DFT results

According to DFT (LDA), Mg4Al (Immm) has a unit cell volume of 205.3 Å³, a number of atoms in the cell of 10 and a volume per atom of 20.53 Å³.